Simulation summary

Calculations on cubic Mg6SiO8 in Fm-3m, cubic with r²SCAN yield an isochoric heat capacity CV at T = 50 K of 8 J/(mol K), an isochoric heat capacity CV at T = 100 K of 54 J/(mol K), an isochoric heat capacity CV at T = 200 K of 182 J/(mol K), an isochoric heat capacity CV at T = 298 K of 260 J/(mol K), an isochoric heat capacity CV at T = 600 K of 339 J/(mol K) and an isochoric heat capacity CV at T = 1000 K of 362 J/(mol K).

Calculations on triclinic AgBSe2 in P-1, triclinic with r2SCAN+rVV10 yield an isochoric heat capacity CV at T = 50 K of 38.0 J/(mol K), an isochoric heat capacity CV at T = 100 K of 60.0 J/(mol K), an isochoric heat capacity CV at T = 200 K of 77.6 J/(mol K), an isochoric heat capacity CV at T = 298 K of 85.6 J/(mol K), an isochoric heat capacity CV at T = 600 K of 95.2 J/(mol K) and an isochoric heat capacity CV at T = 1000 K of 98.0 J/(mol K).

With r²SCAN, we obtain for rhombohedral La6PtO12 in R-3, rhombohedral an isochoric heat capacity CV at T = 50 K of 82 J/(mol K), an isochoric heat capacity CV at T = 100 K of 196 J/(mol K), an isochoric heat capacity CV at T = 200 K of 338 J/(mol K), an isochoric heat capacity CV at T = 298 K of 399 J/(mol K), an isochoric heat capacity CV at T = 600 K of 452 J/(mol K) and an isochoric heat capacity CV at T = 1000 K of 466 J/(mol K).

Calculations on cubic ordered Ga0.25Al0.75P in P-43m, cubic with r²SCAN yield an isochoric heat capacity CV at T = 50 K of 6.0 J/(mol K), an isochoric heat capacity CV at T = 100 K of 17.6 J/(mol K), an isochoric heat capacity CV at T = 200 K of 34.2 J/(mol K), an isochoric heat capacity CV at T = 298 K of 41.4 J/(mol K), an isochoric heat capacity CV at T = 600 K of 47.6 J/(mol K) and an isochoric heat capacity CV at T = 1000 K of 49.0 J/(mol K).

Calculations on monoclinic Sr4PBr5 in C2/m, monoclinic with r2SCAN+rVV10 yield an isochoric heat capacity CV at T = 50 K of 123 J/(mol K), an isochoric heat capacity CV at T = 100 K of 197 J/(mol K), an isochoric heat capacity CV at T = 200 K of 234 J/(mol K), an isochoric heat capacity CV at T = 298 K of 242 J/(mol K), an isochoric heat capacity CV at T = 600 K of 248 J/(mol K) and an isochoric heat capacity CV at T = 1000 K of 249 J/(mol K).

Calculations on orthorhombic Ag2BiAlS4 in Pmn21, orthorhombic with r²SCAN yield an isochoric heat capacity CV at T = 50 K of 72.8 J/(mol K), an isochoric heat capacity CV at T = 100 K of 120.8 J/(mol K), an isochoric heat capacity CV at T = 200 K of 166.4 J/(mol K), an isochoric heat capacity CV at T = 298 K of 182.4 J/(mol K), an isochoric heat capacity CV at T = 600 K of 195.2 J/(mol K) and an isochoric heat capacity CV at T = 1000 K of 197.6 J/(mol K).

Calculations on trigonal BaGaTeO6 in P-31c, trigonal with r²SCAN yield an isochoric heat capacity CV at T = 50 K of 39.6 J/(mol K), an isochoric heat capacity CV at T = 100 K of 85.5 J/(mol K), an isochoric heat capacity CV at T = 200 K of 144.0 J/(mol K), an isochoric heat capacity CV at T = 298 K of 176.4 J/(mol K), an isochoric heat capacity CV at T = 600 K of 209.7 J/(mol K) and an isochoric heat capacity CV at T = 1000 K of 218.7 J/(mol K).

With r²SCAN, we obtain for D022 VPd3 in I4/mmm an isochoric heat capacity CV at T = 50 K of 29.2 J/(mol K), an isochoric heat capacity CV at T = 100 K of 66.8 J/(mol K), an isochoric heat capacity CV at T = 200 K of 89.6 J/(mol K), an isochoric heat capacity CV at T = 298 K of 94.8 J/(mol K), an isochoric heat capacity CV at T = 600 K of 98.4 J/(mol K) and an isochoric heat capacity CV at T = 1000 K of 99.2 J/(mol K).

With r2SCAN+rVV10, we obtain for r-BS in R-3m an isochoric heat capacity CV at T = 50 K of 1.6 J/(mol K), an isochoric heat capacity CV at T = 100 K of 8.0 J/(mol K), an isochoric heat capacity CV at T = 200 K of 21.8 J/(mol K), an isochoric heat capacity CV at T = 298 K of 31.4 J/(mol K), an isochoric heat capacity CV at T = 600 K of 43.4 J/(mol K) and an isochoric heat capacity CV at T = 1000 K of 47.4 J/(mol K).

With r2SCAN+U, we obtain for BaSr7MnTi7O24 in R3m an isochoric heat capacity CV at T = 50 K of 136 J/(mol K), an isochoric heat capacity CV at T = 100 K of 364 J/(mol K), an isochoric heat capacity CV at T = 200 K of 656 J/(mol K), an isochoric heat capacity CV at T = 298 K of 800 J/(mol K), an isochoric heat capacity CV at T = 600 K of 936 J/(mol K) and an isochoric heat capacity CV at T = 1000 K of 976 J/(mol K).

Calculations on tetragonal YZnSn2 in P4/nmm, tetragonal with r²SCAN yield an isochoric heat capacity CV at T = 50 K of 46.8 J/(mol K), an isochoric heat capacity CV at T = 100 K of 79.2 J/(mol K), an isochoric heat capacity CV at T = 200 K of 94.0 J/(mol K), an isochoric heat capacity CV at T = 298 K of 97.2 J/(mol K), an isochoric heat capacity CV at T = 600 K of 99.2 J/(mol K) and an isochoric heat capacity CV at T = 1000 K of 99.6 J/(mol K).

With r²SCAN, we obtain for monoclinic AuGeP in C2, monoclinic an isochoric heat capacity CV at T = 50 K of 20.1 J/(mol K), an isochoric heat capacity CV at T = 100 K of 40.2 J/(mol K), an isochoric heat capacity CV at T = 200 K of 60.3 J/(mol K), an isochoric heat capacity CV at T = 298 K of 67.2 J/(mol K), an isochoric heat capacity CV at T = 600 K of 72.9 J/(mol K) and an isochoric heat capacity CV at T = 1000 K of 74.1 J/(mol K).

With r2SCAN+rVV10, we obtain for tetragonal Al2Se2S in I41md, tetragonal an isochoric heat capacity CV at T = 50 K of 32.5 J/(mol K), an isochoric heat capacity CV at T = 100 K of 63.0 J/(mol K), an isochoric heat capacity CV at T = 200 K of 96.5 J/(mol K), an isochoric heat capacity CV at T = 298 K of 109.5 J/(mol K), an isochoric heat capacity CV at T = 600 K of 120.5 J/(mol K) and an isochoric heat capacity CV at T = 1000 K of 123.0 J/(mol K).

With r²SCAN, we obtain for α-LaSc3(BO3)4 an isochoric heat capacity CV at T = 50 K of 40 J/(mol K), an isochoric heat capacity CV at T = 100 K of 122 J/(mol K), an isochoric heat capacity CV at T = 200 K of 246 J/(mol K), an isochoric heat capacity CV at T = 298 K of 318 J/(mol K), an isochoric heat capacity CV at T = 600 K of 424 J/(mol K) and an isochoric heat capacity CV at T = 1000 K of 466 J/(mol K).

With r²SCAN, we obtain for rhombohedral Ti2CN in R-3m, rhombohedral an isochoric heat capacity CV at T = 50 K of 2.8 J/(mol K), an isochoric heat capacity CV at T = 100 K of 18.4 J/(mol K), an isochoric heat capacity CV at T = 200 K of 50.8 J/(mol K), an isochoric heat capacity CV at T = 298 K of 70.4 J/(mol K), an isochoric heat capacity CV at T = 600 K of 90.8 J/(mol K) and an isochoric heat capacity CV at T = 1000 K of 96.4 J/(mol K).

With r²SCAN, we obtain for tetragonal SrCaZn2F8 in I-4, tetragonal an isochoric heat capacity CV at T = 50 K of 61 J/(mol K), an isochoric heat capacity CV at T = 100 K of 140 J/(mol K), an isochoric heat capacity CV at T = 200 K of 228 J/(mol K), an isochoric heat capacity CV at T = 298 K of 262 J/(mol K), an isochoric heat capacity CV at T = 600 K of 289 J/(mol K) and an isochoric heat capacity CV at T = 1000 K of 295 J/(mol K).

With r²SCAN, we obtain for monoclinic ScSe2 in C2/m, monoclinic an isochoric heat capacity CV at T = 50 K of 24.3 J/(mol K), an isochoric heat capacity CV at T = 100 K of 49.5 J/(mol K), an isochoric heat capacity CV at T = 200 K of 66.3 J/(mol K), an isochoric heat capacity CV at T = 298 K of 70.8 J/(mol K), an isochoric heat capacity CV at T = 600 K of 73.8 J/(mol K) and an isochoric heat capacity CV at T = 1000 K of 74.4 J/(mol K).

Calculations on monoclinic Zn2Si2SbAs3 in C2, monoclinic with r²SCAN yield an isochoric heat capacity CV at T = 50 K of 52.8 J/(mol K), an isochoric heat capacity CV at T = 100 K of 109.6 J/(mol K), an isochoric heat capacity CV at T = 200 K of 163.2 J/(mol K), an isochoric heat capacity CV at T = 298 K of 180.8 J/(mol K), an isochoric heat capacity CV at T = 600 K of 194.4 J/(mol K) and an isochoric heat capacity CV at T = 1000 K of 197.6 J/(mol K).

Calculations on Pd3Te2 in Cmcm with r²SCAN yield an isochoric heat capacity CV at T = 50 K of 65.5 J/(mol K), an isochoric heat capacity CV at T = 100 K of 103.0 J/(mol K), an isochoric heat capacity CV at T = 200 K of 118.5 J/(mol K), an isochoric heat capacity CV at T = 298 K of 122.0 J/(mol K), an isochoric heat capacity CV at T = 600 K of 124.0 J/(mol K) and an isochoric heat capacity CV at T = 1000 K of 124.5 J/(mol K).

Calculations on C5H10N2O in Cc with r2SCAN+rVV10 yield an isochoric heat capacity CV at T = 50 K of 38 J/(mol K), an isochoric heat capacity CV at T = 100 K of 74 J/(mol K), an isochoric heat capacity CV at T = 200 K of 117 J/(mol K), an isochoric heat capacity CV at T = 298 K of 155 J/(mol K), an isochoric heat capacity CV at T = 600 K of 259 J/(mol K) and an isochoric heat capacity CV at T = 1000 K of 335 J/(mol K).

With r2SCAN+rVV10, we obtain for trigonal ZnB2C8N8 in P-3m1, trigonal an isochoric heat capacity CV at T = 50 K of 70 J/(mol K), an isochoric heat capacity CV at T = 100 K of 152 J/(mol K), an isochoric heat capacity CV at T = 200 K of 253 J/(mol K), an isochoric heat capacity CV at T = 298 K of 308 J/(mol K), an isochoric heat capacity CV at T = 600 K of 380 J/(mol K) and an isochoric heat capacity CV at T = 1000 K of 422 J/(mol K).

With r²SCAN, we obtain for Rh2(SO4)3 in R-3 an isochoric heat capacity CV at T = 50 K of 39 J/(mol K), an isochoric heat capacity CV at T = 100 K of 104 J/(mol K), an isochoric heat capacity CV at T = 200 K of 201 J/(mol K), an isochoric heat capacity CV at T = 298 K of 265 J/(mol K), an isochoric heat capacity CV at T = 600 K of 360 J/(mol K) and an isochoric heat capacity CV at T = 1000 K of 398 J/(mol K).

Calculations on hexagonal ordered W0.75Mo0.25Se2 in P-6m2, hexagonal with r2SCAN+rVV10 yield an isochoric heat capacity CV at T = 50 K of 15.6 J/(mol K), an isochoric heat capacity CV at T = 100 K of 41.1 J/(mol K), an isochoric heat capacity CV at T = 200 K of 63.0 J/(mol K), an isochoric heat capacity CV at T = 298 K of 69.0 J/(mol K), an isochoric heat capacity CV at T = 600 K of 73.2 J/(mol K) and an isochoric heat capacity CV at T = 1000 K of 74.4 J/(mol K).

With r²SCAN, we obtain for Chevrel-phase Mo3S4 an isochoric heat capacity CV at T = 50 K of 25.9 J/(mol K), an isochoric heat capacity CV at T = 100 K of 74.2 J/(mol K), an isochoric heat capacity CV at T = 200 K of 132.3 J/(mol K), an isochoric heat capacity CV at T = 298 K of 152.6 J/(mol K), an isochoric heat capacity CV at T = 600 K of 168.7 J/(mol K) and an isochoric heat capacity CV at T = 1000 K of 172.2 J/(mol K).